First-principles data

AsKSn [P6<sub>3</sub>mc] by HSE06 hybrid DFT => calculated E<sub>g</sub>^dir 0.80 eV
Pb<sub>3</sub>Po<sub>2</sub>Se [P-3m1] by HSE06 hybrid DFT => calculated E<sub>g</sub>^dir 0.65 eV
AgBr<sub>6</sub>InMg [P312] by HSE06 hybrid DFT => calculated E<sub>g</sub>^dir 3.17 eV
NaAgAl2Cl8 [I-4] by HSE06 hybrid DFT => calculated E<sub>g</sub>^dir 5.57 eV